Q: What does r²SCAN give for Ti3GeO8 in C222, no. 21 (at 600 kelvin)?
A: The κL,a is 6.4 W/m·K, the κph ∥ b is 4.4 W/m·K and the phonon thermal conductivity parallel to c is 6.3 W/m·K.

Task: estimate the r2SCAN+U result for Ac2CuMnO6 in C2/m, no. 12.
Answer: volume per atom 12.2 A^3/atom